Formula & Space group & Case & Functional & Resistivity ρ at 300 K [μΩ-cm] & expt. \\
\hline
VGaAl$_2$ & I4/mmm & - & DFT-PBEsol & 23.6 & - \\
hexagonal tungsten monocarbide & P$\bar{6}$m2 & +2% biaxial strain in the (0001) plane & DFT-PBEsol & 12.6 & unstrained WC (P-6m2): resistivity = 19 μΩ cm \\